Computed values

Q: What does DFT-r2SCAN give for Hf2IrPt5 [Pbam]?
A: The electric field gradient Vzz at Hf is -1.05 ×10²¹ V/m², the electric field gradient asymmetry η at the hafnium nucleus is 0.82, the abs(CQ) for Hf is 85.5 MHz and the maximum hafnium nuclear quadrupole resonance (NQR) frequency is 17.0 MHz.